Within r²SCAN, Sr3Ga2GeSi (space group Imm2) is found to have an elastic constant (C44) of 29.2 GPa, an elastic constant (C55) of 32.2 GPa and an elastic constant (C66) of 39.0 GPa.
Within r²SCAN, BiGaTi2S6 (space group P21/m) is found to have an elastic constant (C11) of 73.0 GPa, an elastic constant (C12) of 17.7 GPa, an elastic constant (C13) of 18.2 GPa, an elastic constant (C22) of 114 GPa, an elastic constant (C23) of 24.4 GPa and an elastic constant (C33) of 87.8 GPa.
Ba3Au2Ge4 (space group C2/m) was studied in r²SCAN, where its elastic constant (C46) equals -1.9 GPa.
Within r²SCAN, Sc3NiAl3Sn2 (space group P-62m) is found to have an elastic constant (C11) of 139 GPa, an elastic constant (C12) of 63.9 GPa, an elastic constant (C13) of 55.4 GPa, an elastic constant (C33) of 171 GPa and an elastic constant (C44) of 74.7 GPa.
Fe2SbSe3 (space group Pm) was studied in r²SCAN, where its elastic constant (C44) equals 36.7 GPa, its elastic constant (C55) equals 49.1 GPa, its elastic constant (C66) equals 37.4 GPa, its elastic constant (C15) equals 18.1 GPa, its elastic constant (C25) equals 3.8 GPa and its elastic constant (C35) equals 16.4 GPa.
Within r²SCAN, PdPt3Al4 (space group R3) is found to have an elastic constant (C11) of 308 GPa, an elastic constant (C12) of 138 GPa, an elastic constant (C13) of 143 GPa, an elastic constant (C33) of 291 GPa, an elastic constant (C44) of 84.3 GPa and an elastic constant (C14) of 3.3 GPa.
Within r²SCAN, Sr2ScCrAsO3 (space group P4/nmm) is found to have an elastic constant (C11) of 151 GPa, an elastic constant (C12) of 75.6 GPa, an elastic constant (C13) of 58.8 GPa, an elastic constant (C33) of 120 GPa, an elastic constant (C44) of 56.0 GPa and an elastic constant (C66) of 68.5 GPa.
D023 Pd3In was studied in r²SCAN, where its elastic constant (C11) equals 214 GPa, its elastic constant (C12) equals 122 GPa, its elastic constant (C13) equals 146 GPa, its elastic constant (C33) equals 198 GPa, its elastic constant (C44) equals 82.9 GPa and its elastic constant (C66) equals 58.4 GPa.
C6H16N2O6P2Pb (space group C2/c) was studied in r²SCAN+rVV10, where its elastic constant (C11) equals 72.1 GPa, its elastic constant (C12) equals 17.3 GPa, its elastic constant (C13) equals 21.5 GPa, its elastic constant (C22) equals 29.6 GPa, its elastic constant (C23) equals 15.5 GPa and its elastic constant (C33) equals 34.3 GPa.
PtAuF6 (space group P-1) was studied in r²SCAN, where its elastic constant (C11) equals 49.8 GPa, its elastic constant (C12) equals 24.5 GPa, its elastic constant (C13) equals 28.4 GPa, its elastic constant (C22) equals 56.4 GPa, its elastic constant (C23) equals 39.8 GPa and its elastic constant (C33) equals 65.8 GPa.
AuSe2O5 (space group C2/c) was studied in r²SCAN+rVV10, where its elastic constant (C44) equals 17.7 GPa, its elastic constant (C55) equals 14.4 GPa, its elastic constant (C66) equals 19.8 GPa, its elastic constant (C15) equals 5.3 GPa, its elastic constant (C25) equals -7.4 GPa and its elastic constant (C35) equals 0.5 GPa.
Y2SnBi (space group Cmcm) was studied in r²SCAN+rVV10, where its elastic constant (C11) equals 110 GPa, its elastic constant (C12) equals 26.3 GPa, its elastic constant (C13) equals 66.6 GPa, its elastic constant (C22) equals 144 GPa, its elastic constant (C23) equals 16.3 GPa and its elastic constant (C33) equals 107 GPa.
P (space group P-3m1) was studied in r²SCAN+rVV10, where its elastic constant (C11) equals 182 GPa, its elastic constant (C12) equals 21.0 GPa, its elastic constant (C13) equals 7.0 GPa, its elastic constant (C33) equals 18.6 GPa, its elastic constant (C44) equals 9.4 GPa and its elastic constant (C14) equals -1.2 GPa.
Within r²SCAN, YTi4N6 (space group Cmcm) is found to have an elastic constant (C44) of 141 GPa, an elastic constant (C55) of 161 GPa and an elastic constant (C66) of 182 GPa.
Within r²SCAN, Ba2Zn4InSi3 (space group P-4m2) is found to have an elastic constant (C11) of 102 GPa, an elastic constant (C12) of 38.7 GPa, an elastic constant (C13) of 41.1 GPa, an elastic constant (C33) of 109 GPa, an elastic constant (C44) of 41.0 GPa and an elastic constant (C66) of 44.7 GPa.
SbNS (space group P21/c) was studied in r²SCAN+rVV10, where its elastic constant (C44) equals 16.4 GPa, its elastic constant (C55) equals 1.7 GPa, its elastic constant (C66) equals 1.0 GPa, its elastic constant (C15) equals 0.8 GPa, its elastic constant (C25) equals -1.8 GPa and its elastic constant (C35) equals -3.4 GPa.